{"compound": "CsRbCO3", "space_group": "C2/c", "method": "r²SCAN", "formation energy [eV per atom]": -1.89}
{"compound": "Be2PN3", "space_group": "Cmc2_1, No. 36", "method": "r²SCAN with HSE06 band edges", "p type limit above valence band [eV]": 0.96, "n type limit below conduction band [eV]": 1.60}
{"compound": "La7GeP5", "space_group": "Cmcm, No. 63", "method": "r²SCAN+rVV10", "band centre from the Fermi level (filled shells, Ge 4p) [eV]": -1.25, "electrons per atom (filled shells, P 3p)": 3.8, "band centre from the Fermi level (filled shells, P 3p) [eV]": -2.32}
{"compound": "cobalt fluoroborate", "space_group": "C2/c, No. 15", "method": "r²SCAN+U+rVV10 and HSE06", "static dielectric constant": 3.5}
{"compound": "MgAlO(PO4)", "space_group": "P2_1/c, No. 14", "method": "r²SCAN", "rms displacement along one axis at 298 K (Mg) [Å]": 0.079, "rms displacement along one axis at 298 K (Al) [Å]": 0.069, "rms displacement along one axis at 298 K (P) [Å]": 0.067, "rms displacement along one axis at 298 K (O) [Å]": 0.091}
{"compound": "Ge1−xSnx (x = 0.125)–InxAl1−xAs (x = 0.125) heterointerface, coherently strained to (110)-oriented Ge", "method": "HSE06 + spin-orbit coupling", "remark": "this method failed a lab check: barrier for electrons", "electron barrier from the first layer into the second [eV]": 0.228}
{"compound": "L12 Ni3Pd", "method": "r²SCAN", "remark": "without LO-TO splitting", "highest zone-center phonon frequency [cm⁻¹]": 272}
{"compound": "La0.53Ti0.35Y0.12O1.675 glass", "method": "r²SCAN with HSE06's shift", "remark": "a learned potential made the glass", "theoretical Tauc gap [eV]": 4.635, "refractive index at 633 nm": 2.108}